DFT results

Task: estimate the AFQMC on the volume (with the RPA's size correction) result for SnGeTe2 (R3m, rhombohedral).
Answer: AFQMC equilibrium volume 29.79 Å³ per atom, relative change in cell volume on going from DFT to auxiliary-field QMC 0.8 % and AFQMC bulk modulus 31 GPa